Simulation summary

DFT (r2SCAN) gives IrPtAg (P4/nmm) an absorption of a small sphere in water (400 to 700 nm) of 11 μm²/μm³ and an absorption of a small sphere in water (700 to 1350 nm) of 2.3 μm²/μm³. DFT (r2SCAN) gives SrBe2N2 (I4/mcm) a vibrational free energy (50 K) of 95 meV/atom, a vibrational free energy (100 K) of 93 meV/atom, a vibrational free energy (200 K) of 87 meV/atom, a vibrational free energy (298 K) of 74 meV/atom, a vibrational free energy (600 K) of 6 meV/atom and a vibrational free energy (1000 K) of -136 meV/atom. r2SCAN shifted to the HSE06 gap gives TiVS3 (R-3) a refractive index at long wavelengths of 4.18, an electronic permittivity of 17.5, a refractive index at 589 nm of 2.99, a birefringence at long wavelengths of 0.131, a birefringence at 589 nm of 0.659 and an onset of direct absorption at 1 per μm of 1.15 eV. r2SCAN+rVV10 with HSE06 band edges predicts that La2TiO5(001) on InSe(0001) (P-6m2) has a valence offset (film less substrate) of 0.510 eV and a conduction offset (film less substrate) of 4.50 eV.